Computed values

Li2FeTe2 (space group Ibam, #72), double counting: following, kelvin: 600 / PBEsol+DMFT at 600 K / DMFT magnetic-ion character of the band-edge states (lesser of the two edge values, 0 if there is no gap or a broad band defines it) 67 %
CoPt5P (space group P4/mmm, #123), double counting: fixed, kelvin: 600 / PBEsol+DMFT at 600 K with a fixed double counting / DMFT magnetic-ion character of the band-edge states (lesser of the two edge values, 0 if there is no gap or a broad band defines it) 0.0 %
Co2Se2ICl (space group Pmm2, #25) / PBEsol+DMFT at 600 K / DMFT magnetic-ion character of the band-edge states (lesser of the two edge values, 0 if there is no gap or a broad band defines it) 0.0 %
NaLaVO4 (space group P4/nmm, #129), double counting: following, kelvin: 1200 / PBEsol+DMFT at 1200 K / DMFT magnetic-ion character of the band-edge states (lesser of the two edge values, 0 if there is no gap or a broad band defines it) 0.0 %
SrRu2O6 (space group P-31m, #162), u: 5.0, j: 0.89, double counting: following, kelvin: 600 / PBEsol+DMFT at 600 K with U = 5 eV and J = 0.89 eV / DMFT magnetic-ion character of the band-edge states (lesser of the two edge values, 0 if there is no gap or a broad band defines it) 54 %
Li3Mo3O8 (space group R3m, #160), double counting: following, kelvin: 600 / PBEsol+DMFT at 600 K / DMFT magnetic-ion character of the band-edge states (lesser of the two edge values, 0 if there is no gap or a broad band defines it) 0.0 %
zb-manganese arsenide, double counting: fixed, kelvin: 600 / PBEsol+DMFT at 600 K with a fixed double counting / DMFT magnetic-ion character of the band-edge states (lesser of the two edge values, 0 if there is no gap or a broad band defines it) 0.0 % / site-averaged persistent magnetic moment μ_Mn in DMFT 3.6 μB
CaNi2Pb (space group P4mm, #99), u: 7.5, j: 0.0, double counting: fixed, kelvin: 600 / PBEsol+DMFT at 600 K with U = 7.5 eV, J = 0 eV and a fixed double counting / DMFT magnetic-ion character of the band-edge states (lesser of the two edge values, 0 if there is no gap or a broad band defines it) 0.0 %
Co3OF4 (space group Imm2, #44), double counting: following, kelvin: 600 / PBEsol+DMFT at 600 K / DMFT magnetic-ion character of the band-edge states (lesser of the two edge values, 0 if there is no gap or a broad band defines it) 0.0 % / site-averaged persistent magnetic moment μ_Co in DMFT 2.9 μB
Fe4ZrN5 (space group I-4), double counting: following, kelvin: 600 / PBEsol+DMFT at 600 K / DMFT magnetic-ion character of the band-edge states (lesser of the two edge values, 0 if there is no gap or a broad band defines it) 0.0 %
Mn4AsTe3 (space group P-6m2, #187), double counting: fixed, kelvin: 600 / PBEsol+DMFT at 600 K with a fixed double counting / DMFT magnetic-ion character of the band-edge states (lesser of the two edge values, 0 if there is no gap or a broad band defines it) 0.0 % / site-averaged persistent magnetic moment μ_Mn in DMFT 4.0 μB
RbVF3 (space group Pm-3m), double counting: following, kelvin: 600 / PBEsol+DMFT at 600 K / DMFT magnetic-ion character of the band-edge states (lesser of the two edge values, 0 if there is no gap or a broad band defines it) 84 %
rhombohedral chromium(III) bromide, double counting: following, kelvin: 600 / PBEsol+DMFT at 600 K / DMFT magnetic-ion character of the band-edge states (lesser of the two edge values, 0 if there is no gap or a broad band defines it) 60 % / site-averaged persistent magnetic moment μ_Cr in DMFT 3.1 μB
ThCr2Si2-type SrCo2P2, double counting: fixed, kelvin: 600 / PBEsol+DMFT at 600 K with a fixed double counting / DMFT magnetic-ion character of the band-edge states (lesser of the two edge values, 0 if there is no gap or a broad band defines it) 0.0 %
NaFePdF6 (space group R3), double counting: following, kelvin: 600 / PBEsol+DMFT at 600 K / DMFT magnetic-ion character of the band-edge states (lesser of the two edge values, 0 if there is no gap or a broad band defines it) 63 %
AlCrO3 (space group R3c, #161), double counting: following, kelvin: 600 / PBEsol+DMFT at 600 K / DMFT magnetic-ion character of the band-edge states (lesser of the two edge values, 0 if there is no gap or a broad band defines it) 83 % / site-averaged persistent magnetic moment μ_Cr in DMFT 2.9 μB
CsFeP (space group P4/nmm, #129), double counting: fixed, kelvin: 600 / PBEsol+DMFT at 600 K with a fixed double counting / DMFT magnetic-ion character of the band-edge states (lesser of the two edge values, 0 if there is no gap or a broad band defines it) 0.0 %
CoSeO4·H2O (space group C2/c, #15) / PBEsol+DMFT at 600 K / DMFT magnetic-ion character of the band-edge states (lesser of the two edge values, 0 if there is no gap or a broad band defines it) 24 % / site-averaged persistent magnetic moment μ_Co in DMFT 2.9 μB
γ-lithium iron(III) oxide (space group I4_1/amd, #141), double counting: following, kelvin: 600 / PBEsol+DMFT at 600 K / DMFT magnetic-ion character of the band-edge states (lesser of the two edge values, 0 if there is no gap or a broad band defines it) 43 %
lutetium chromite (space group R-3, #148), double counting: following, kelvin: 600 / PBEsol+DMFT at 600 K / DMFT magnetic-ion character of the band-edge states (lesser of the two edge values, 0 if there is no gap or a broad band defines it) 79 % / site-averaged persistent magnetic moment μ_Cr in DMFT 2.9 μB
MgMnCl4 (space group P2/m), double counting: following, kelvin: 600 / PBEsol+DMFT at 600 K / DMFT magnetic-ion character of the band-edge states (lesser of the two edge values, 0 if there is no gap or a broad band defines it) 54 % / site-averaged persistent magnetic moment μ_Mn in DMFT 4.9 μB
cubic perovskite CaCoH3, double counting: fixed, kelvin: 600 / PBEsol+DMFT at 600 K with a fixed double counting / DMFT magnetic-ion character of the band-edge states (lesser of the two edge values, 0 if there is no gap or a broad band defines it) 0.0 % / site-averaged persistent magnetic moment μ_Co in DMFT 0.7 μB
CaLaNi10 (space group P6/mmm, #191), double counting: fixed, kelvin: 600 / PBEsol+DMFT at 600 K with a fixed double counting / DMFT magnetic-ion character of the band-edge states (lesser of the two edge values, 0 if there is no gap or a broad band defines it) 0.0 %
cobalt(III) fluoride (space group C2/c, #15), double counting: following, kelvin: 600 / PBEsol+DMFT at 600 K with no U on the anions / DMFT magnetic-ion character of the band-edge states (lesser of the two edge values, 0 if there is no gap or a broad band defines it) 75 %
Co7Si (space group Im-3m, #229), double counting: fixed, kelvin: 600 / PBEsol+DMFT at 600 K with a fixed double counting / DMFT magnetic-ion character of the band-edge states (lesser of the two edge values, 0 if there is no gap or a broad band defines it) 0.0 % / site-averaged persistent magnetic moment μ_Co in DMFT 1.0 μB
CaCu3Ir4O12 (space group Im-3), double counting: fixed, kelvin: 600 / PBEsol+DMFT at 600 K with a fixed double counting / DMFT magnetic-ion character of the band-edge states (lesser of the two edge values, 0 if there is no gap or a broad band defines it) 0.0 %
ScCrFeSi2 (space group P42/mmc) / PBEsol+DMFT at 600 K with a fixed double counting / DMFT magnetic-ion character of the band-edge states (lesser of the two edge values, 0 if there is no gap or a broad band defines it) 0.0 %
Mn2RuSi (space group F-43m, #216) / PBEsol+DMFT at 600 K with a fixed double counting / DMFT magnetic-ion character of the band-edge states (lesser of the two edge values, 0 if there is no gap or a broad band defines it) 0.0 % / site-averaged persistent magnetic moment μ_Mn in DMFT 1.9 μB
Mn4TaS8 (space group R3m, #160), double counting: fixed, kelvin: 600 / PBEsol+DMFT at 600 K with a fixed double counting / DMFT magnetic-ion character of the band-edge states (lesser of the two edge values, 0 if there is no gap or a broad band defines it) 0.0 % / site-averaged persistent magnetic moment μ_Mn in DMFT 3.9 μB
Li2MoFeAs2 (space group P-4m2, #115), double counting: fixed, kelvin: 600 / PBEsol+DMFT at 600 K with a fixed double counting / DMFT magnetic-ion character of the band-edge states (lesser of the two edge values, 0 if there is no gap or a broad band defines it) 0.0 %
tetragonal molybdenum dioxide / PBEsol+DMFT at 600 K / DMFT magnetic-ion character of the band-edge states (lesser of the two edge values, 0 if there is no gap or a broad band defines it) 0.0 %
KCrO2 (space group R-3m), double counting: following, kelvin: 600 / PBEsol+DMFT at 600 K / DMFT magnetic-ion character of the band-edge states (lesser of the two edge values, 0 if there is no gap or a broad band defines it) 80 % / site-averaged persistent magnetic moment μ_Cr in DMFT 2.9 μB